Calculated properties

With r2SCAN shifted to the HSE06 gap, we obtain for Ga$_{4}$MgO$_{7}$ [C2/c, monoclinic] an absorption threshold for vertical transitions at α = 1 μm⁻¹ of 4.58 eV, a theoretical E$_{onset}$ − E$_{g}$ of 0.08 eV, an absorption threshold for vertical transitions at α = 10 μm⁻¹ of 5.44 eV, a direct contribution to the absorption coefficient at 589 nm of 0.00 per μm and a photovoltaic efficiency limit of a 0.5 μm film from direct optical transitions of 0.0 %.
With r2SCAN shifted to the HSE06 gap + spin-orbit coupling, we obtain for monoclinic Br$_{5}$KPb$_{2}$ an absorption threshold for vertical transitions at α = 1 μm⁻¹ of 3.31 eV, a theoretical E$_{onset}$ − E$_{g}$ of 0.06 eV, an absorption threshold for vertical transitions at α = 10 μm⁻¹ of 3.47 eV, a direct contribution to the absorption coefficient at 589 nm of 0.00 per μm and a photovoltaic efficiency limit of a 0.5 μm film from direct optical transitions of 2.1 %.
Calculations on BiCa$_{2}$GaO$_{6}$ [P2$_{1}$/c, monoclinic] with r2SCAN shifted to the HSE06 gap yield an absorption threshold for vertical transitions at α = 1 μm⁻¹ of 2.89 eV, a theoretical E$_{onset}$ − E$_{g}$ of 0.14 eV, an absorption threshold for vertical transitions at α = 10 μm⁻¹ of 3.18 eV, a direct contribution to the absorption coefficient at 589 nm of 0.00 per μm and a photovoltaic efficiency limit of a 0.5 μm film from direct optical transitions of 5.7 %.
Calculations on Ba$_{3}$BrH$_{5}$ [Cmcm, orthorhombic] with r2SCAN shifted to the HSE06 gap yield an absorption threshold for vertical transitions at α = 1 μm⁻¹ of 3.82 eV, a theoretical E$_{onset}$ − E$_{g}$ of 0.27 eV, an absorption threshold for vertical transitions at α = 10 μm⁻¹ of 4.25 eV, a direct contribution to the absorption coefficient at 589 nm of 0.00 per μm and a photovoltaic efficiency limit of a 0.5 μm film from direct optical transitions of 0.2 %.